First-principles data

| Crystal | Symmetry | System | Theory | Remark | Result |
|---|---|---|---|---|---|
| monoclinic BaBi₂O₄ | #12 | (100) biaxial strain, ε = +1.2% | HSE06+D3(BJ) | without LO-TO splitting | highest zone-center phonon 689 cm⁻¹ |
| orthorhombic CdHg₂SSe₂ (1 0 0) surface | #36 | 19.2 Å thick layer | hybrid DFT (HSE06) | - | mean distance to the nearest neighbour 2.584 Å; distance between the film's outermost nuclei 17.45 Å; shortest distance between two atoms 2.550 Å |
| tetragonal NbMo₄Pt₂Ru | #115 | - | HISS | - | volume 15.3 Å³ per atom |
| BaCaZn2Si2 | P-3m1 | - | DFT (r2SCAN) | - | resistivity times mean free path along worst axis 165 ×10⁻¹⁶ Ω m² |
| monoclinic InRuO₄ | #14 | - | r²SCAN+DMFT at 600 K with a fixed double counting | - | magnetic ions' share of the states at the poorer edge of the gap by DMFT, taken as 0 if there is no gap or a wide band sets it 0.00 % |
| orthorhombic ScGeNO₂ | #24 | - | DFT (r2SCAN) | - | calculated smallest direct gap 2.495 eV |
| tetragonal Pd₅AuBi₄ | #79 | - | DFT (r2SCAN) | - | reflectance (450 nm) 65 %; reflectance (550 nm) 69 %; reflectance (633 nm) 71 %; reflectance (650 nm) 70 % |
| TaRu5Si4 | P4/mmm | - | SCAN+rVV10 | - | volume 12.8 Å³ per atom |
| cubic MnRuCoAl | #216 | - | DFT-PBEsol | - | volume 12.1 Å³ per atom |
| triclinic CsTcH₂Br₈ | #2 | - | r²SCAN+rVV10 shifted to the HSE06 gap | - | calculated onset above band gap 0.02 eV; direct absorption at 589 nm 8.8 per μm; efficiency of an ideal solar cell 0.5 μm thick by direct absorption 29.1 % |
| CdI2-type VI₂ | - | uniaxial strain ε = -3% along [11̄00] | DD-RSH-CAM | - | largest spin moment on one atom 2.839 μB |
| Ruddlesden-Popper SrLa₂Al₂O₇ | #139 | - | DFT (r2SCAN) | - | mean phonon frequency (Sr) 144 cm-1; mean phonon frequency (La) 149 cm-1; mean phonon frequency (Al) 418 cm-1; mean phonon frequency (O) 412 cm-1 |